DFT results

Ga₄IrSr in Pmma was studied in r²SCAN, where its E_form equals -0.5 eV/atom.
ScBiLaO₂ in Cmcm was studied in r²SCAN, where its EFG V_zz (O) equals 0.62 ×10²¹ V/m², its EFG asymmetry parameter η at the O site equals 0.14, its magnitude of e²qQ/h at the O site equals 0.381 MHz and its highest O NQR frequency equals 0.114 MHz.
Within GGA-PBEsol, a Zn substitutional on Ga in GaRh₂CaSi in P4/nmm (1 out of 6) (remark: doubtful: it relaxed to a cell whose proportions differ from the given one's by over 8%) is found to have a substitution energy E_sub of 0.5 eV.
Within r²SCAN with HSE06 band edges, a Mg substitutional on Sc in ordered Sc₂Se₀.₅S₂.₅ in C2/m (4i position, fractional coordinates 0.49, 0, 0.73) (remark: further charges may be stable) is found to have a no-phonon line energy for electron trapping by the defect in charge state 0 of 0.69 eV, a Franck–Condon shift for electron capture at charge 0 of 0.53 eV, a mean phonon energy E_ph for capture of an electron by the 0 charge state of 30 meV, a lower-bound Huang-Rhys factor for capture of an electron by the defect with charge 0 of 17.5 and a classical ΔE_b for nonradiative electron capture at charge 0 of 0.01 eV.
Al₃PdNb₁₂ in Pmmm was studied in r²SCAN, where its spectral width of the indefinite-permittivity range equals 0.00 eV and its mean imaginary dielectric constant ε₂ due to interband transitions at wavelengths of 800 to 2500 nm equals 62.
PbCuAsO₄(010) surface in P-1 (thickness t = 11.4 Å) was studied in HSE, where its surface ionization energy equals 6.4 eV.
Within r²SCAN+rVV10, PrOI(001)/Cu₂O(110) is found to have a minimum atom–atom distance between film and substrate of 2.53 Å.
Within r²SCAN, Sn₂Tl₂Si₂O₇ in P-3m1 is found to have a Pugh's ratio B/G of 2.07, a longitudinal acoustic velocity of 3.64 km/s, a shear wave velocity of 1.98 km/s, a mean acoustic wave velocity of 2.20 km/s, a Debye temp. of 257 K and a κ_L,min of 0.65 W/mK.
Within r²SCAN with HSE06 band edges, an O substitutional on N in Sr₃BN₃ in P4/mmm (1c site at fractional coordinates (0.5, 0.5, 0), growth optimized for forming this defect) (remark: further charges may be stable) is found to have an energy of formation for net charge +1 with the electron chemical potential at the VBM of -1.06 eV.
Within r²SCAN + spin-orbit coupling, hole-type charge carriers in AlGaMgSe₄ in I-4 is found to have a thermoelectric power at 300 K and a carrier density of 1e+18 cm⁻³ of 634 uV/K, a thermoelectric power at 300 K and a carrier density of 1e+19 cm⁻³ of 436 uV/K, a thermoelectric power at 300 K and a carrier density of 1e+20 cm⁻³ of 247 uV/K and a thermoelectric power at 300 K and a carrier density of 1e+21 cm⁻³ of 104 uV/K.
Within r²SCAN+rVV10 shifted to the HSE06 gap, C₁₃H₉BrO in P-1 is found to have a n (λ = 589 nm, E at 4° to b) of 1.61, a n(589 nm) at 18° from the a axis of 1.95 and an index of refraction at 589 nm for light polarized 27° from the c-axis of 2.13.
lacunar spinel V₄AlS₈ in F-43m was studied in LAK, where its E_form equals -1.2 eV/atom.